Calculated properties

Cu2GeF6 (P42/mnm); r2SCAN; interband ε2 (3 eV): 0.91; interband ε2 (5 eV): 0.52
Ga<sub>2</sub>ZnAgBa (I-4m2, no. 119); r2SCAN; interband ε2 (3 eV): 8.4; interband ε2 (5 eV): 5.2
Ir<sub>2</sub>Y<sub>3</sub>Si<sub>3</sub> (Cmcm, no. 63); r2SCAN; interband ε2 (3 eV): 12; interband ε2 (5 eV): 8.4
SrMg4In15 (P4/mmm); r2SCAN; interband ε2 (0.5 eV): 168; interband ε2 (0.75 eV): 148; interband ε2 (1 eV): 85; interband ε2 (1.25 eV): 50; interband ε2 (1.5 eV): 30; interband ε2 (2 eV): 14
AgTe<sub>2</sub>Se<sub>3</sub> (Immm, no. 71); r2SCAN+rVV10; interband ε2 (3 eV): 8.9; interband ε2 (5 eV): 2.5
Ti2MnIr2ZnAl2 (P-4m2); r2SCAN; interband ε2 (0.5 eV): 23; interband ε2 (0.75 eV): 12; interband ε2 (1 eV): 6.4; interband ε2 (1.25 eV): 14; interband ε2 (1.5 eV): 17; interband ε2 (2 eV): 22
AgCaSi (P-6m2, no. 187); r2SCAN; interband ε2 (0.5 eV): 9.9; interband ε2 (0.75 eV): 17; interband ε2 (1 eV): 7.6; interband ε2 (1.25 eV): 7.8; interband ε2 (1.5 eV): 18; interband ε2 (2 eV): 16
YIn4 (Imma); r2SCAN; interband ε2 (3 eV): 12; interband ε2 (5 eV): 4.5